Simulation summary

Within DFT (r2SCAN), the (120) surface of CsTaO3 [Pbcm] is found to have a valence band maximum below the vacuum level of 6.51 eV.

The (C_Si + Cu_i) complex in alpha-quartz SiO2 was studied in hybrid DFT (HSE06) (remark: C_Si–Cu_i can rearrange into a lower defect; shallow levels aren't counted), where its highest stable q equals 2 e.

Within DFT (r2SCAN), CuZnGe2O6 [C2/c] (remark: elastically unstable) is found to have a calculated density of 5.52 g/cm3.

YMgRh2 [P4/mmm] was studied in DFT (r2SCAN), where its ρλ along the worst axis equals 15.9 ×10⁻¹⁶ Ω m².

α-GaGeTe was studied in r2SCAN+rVV10 shifted to the HSE06 gap, where its ordinary-ray index of refraction at a wavelength of 589 nm equals 3.71 and its index of refraction along c at a wavelength of 589 nm equals 3.73.

The (11-21) surface of ZrSn2 [P6222] was studied in RPBE, where its ΔE_ads of undissociated N2 at the RPBE level equals -0.69 eV.

Within DFT (r2SCAN), a substitutionally disordered alloy of Ti1.25Mn3.75Ge3 [P63/mcm] is found to have a V/N of 14.8 A^3/atom.

TlVO2(SO4)·3H2O [P21] was studied in DFT (r2SCAN), where its stiffness coefficient c44 equals 12.6 GPa, its stiffness coefficient c55 equals 16.5 GPa, its stiffness coefficient c66 equals 15.5 GPa, its stiffness coefficient c15 equals -4.8 GPa, its stiffness coefficient c25 equals -3.2 GPa and its stiffness coefficient c35 equals 3.6 GPa.

CsTmCdBr6 [P312] was studied in r2SCAN+rVV10, where its hole effective mass m_h* in the (001) plane equals 4.2 m_0 and its hole mass parallel to the c-axis equals 32 m_0.

Within HSE06, with r2SCAN's spin-orbit correction, Ruddlesden-Popper Ba2SnO4 [I4/mmm] (wavelength: 248, thickness: 2000, diameter: 50, bias: 3, gap: HSE06, bands: semilocal) is found to have a calculated absorber energy bandgap (E_g) in the photodiode of 4.45 eV.

Rb3Y2(BO3)3 [Pna21] was studied in DFT (r2SCAN), where its electron occupation of the 4p subshell per rubidium atom equals 5.9, its centroid of the occupied Rb 4p PDOS (E_VBM = 0) equals -9.24 eV, its electron occupation of the 4d subshell per yttrium atom equals 1.2, its centroid of the occupied Y 4d PDOS (E_VBM = 0) equals -2.93 eV, its electron occupation of the 2p subshell per boron atom equals 1.1 and its centroid of the occupied B 2p PDOS (E_VBM = 0) equals -3.91 eV.

Within PBE0-1/3, Cu2HgSiSTe3 [Cm] is found to have a V/N of 25.6 A^3/atom.

Within MACE-MPA-0 (machine-learned potential), Ca4Pt2FeNiN2 [I4/mmm] (+0.8% biaxial strain parallel to (001)) is found to have a lowest optical-branch frequency at the BZ center (negative for an imaginary mode) of 33.24 cm⁻¹.

Within SCAN, CaBi2Mn3O11 [Pn-3] is found to have a V/N of 10.9 A^3/atom.

Within r2SCAN+U, NiFe2(PO4)2 [P21/c] is found to have a principal EFG component V_zz at the P site of 2.53 ×10²¹ V/m² and a P quadrupolar asymmetry parameter η_Q of 0.06.

The (110) surface of Ta4Al5 [I4/mmm] (12.5 Å thick layer) was studied in hybrid DFT (HSE06), where its DOS within ~0.2 eV of E_F equals 0.317 states/eV per atom.